Simulation summary

KOs2O6 [#227] | r2SCAN | density of states at the Fermi level 0.25 per eV per atom